DFT results

1. Ag2ZnSnTe4 [I-42m]: DFT (PBEsol) unit cell volume (Z = 2) 499.2 Å³
2. cubic Ca3AlN [Pm-3m]: DFT (PBEsol) unit cell volume 114.0 Å³, number of atoms in the cell 5
3. monoclinic Li4O(OH)2 [C2/m]: r2SCAN meta-GGA unit cell volume 145.4 Å³, number of atoms in the cell 18
4. YGa3N4 [Pmm2]: SevenNet-0 (machine-learned potential) unit cell volume (8 atoms) 106.4 Å³, volume per atom 13.30 Å³
5. monoclinic MgZnBe4N4 [P2/m]: r2SCAN meta-GGA unit cell volume 76.20 Å³, number of formula units Z 1
6. α-lithium metaaluminate: rSCAN unit cell volume (hexagonal axes) 95.16 Å³, number of atoms in the cell 12, volume per atom 7.930 Å³
7. tetragonal MgMnCu4Cd2 [P4/mmm]: DFT (PBEsol) unit cell volume 116.4 Å³, number of formula units Z 1, volume per atom 14.55 Å³
8. monoclinic dichromium pentafluoride [C2/c]: r2SCAN+U unit cell volume (28 atoms) 357.6 Å³
9. L12 ZrRh3 [Pm-3m]: r2SCAN+D4 unit cell volume (Z = 1) 60.16 Å³
10. cubic LiPbTb3Te3 [Pm-3m]: r2SCAN meta-GGA unit cell volume (Z = 1) 237.9 Å³, volume per atom 29.74 Å³
11. orthorhombic NaYZnSe3 [Cmcm]: r2SCAN+rVV10 unit cell volume (24 atoms) 588.0 Å³
12. orthorhombic bismuth oxysulphide [Pnnm]: r2SCAN meta-GGA unit cell volume 180.5 Å³, number of formula units Z 2
13. trigonal In2AlSb2As [P3m1]: SevenNet-0 (machine-learned potential) unit cell volume (6 atoms) 192.8 Å³
14. cubic ScRu2 [Fd-3m]: vdW-DF-cx unit cell volume 380.8 Å³, number of atoms in the cell 24
15. orthorhombic LaZn [Imma]: DFT (PBEsol) unit cell volume 191.6 Å³, number of atoms in the cell 8
16. GaAlP2 [Pna21]: r2SCAN meta-GGA unit cell volume 326.9 Å³, number of formula units Z 4
17. cubic In3SeS3 [I-43m]: r2SCAN meta-GGA unit cell volume (Z = 8) 1304 Å³
18. cubic Ba2MgSeO6 [Fm-3m]: r2SCAN+D4 unit cell volume 501.8 Å³, number of atoms in the cell 40, volume per atom 12.54 Å³
19. cubic CrPS [P2_13]: r2SCAN meta-GGA unit cell volume (12 atoms) 196.6 Å³
20. trigonal Ge2Te3 [P-3m1]: rev-vdW-DF2 unit cell volume 137.9 Å³, number of atoms in the cell 5
21. GaAl4 [R-3m]: r2SCAN meta-GGA unit cell volume (hexagonal axes) 242.1 Å³, number of atoms in the cell 15
22. monoclinic zinc silicon nitride [P2_1/c]: SevenNet-l3i5 (machine-learned potential) unit cell volume 178.2 Å³, number of formula units Z 4
23. CoRuAl2 [P4/mmm]: DFT (PBEsol) unit cell volume 49.17 Å³, number of formula units Z 1, volume per atom 12.29 Å³
24. marcasite-type OsAs2: PET-OMAD-S+D3(BJ) (machine-learned potential) unit cell volume 98.31 Å³, number of formula units Z 2, volume per atom 16.38 Å³
25. monoclinic Be2Si2NAs3 [C2]: HSE06 hybrid DFT unit cell volume 247.2 Å³, number of formula units Z 2
26. anatase-type ZrO2 [I41/amd]: PET-MAD-S 1.6 (machine-learned potential) unit cell volume (Z = 4) 172.5 Å³
27. monoclinic Ga2InB2P5 [Cm]: HSE06 hybrid DFT unit cell volume 345.8 Å³, number of atoms in the cell 20
28. orthorhombic Sn2BiNbO6 [Amm2]: MACE-MPA-0 (machine-learned potential) unit cell volume (Z = 2) 349.6 Å³
29. orthorhombic Sr2Rh4Sn3 [Cmce]: r2SCAN meta-GGA unit cell volume (Z = 4) 745.2 Å³, volume per atom 20.70 Å³
30. triclinic Fe8O9 [P-1]: r2SCAN+U unit cell volume 358.4 Å³, number of atoms in the cell 34, volume per atom 10.54 Å³
31. hexagonal ZrNbSiC [P6_3mc]: r2SCAN-L unit cell volume (Z = 2) 119.7 Å³
32. orthorhombic Sc2CuGa2 [Amm2]: DFT (PBEsol) unit cell volume 169.3 Å³, number of formula units Z 2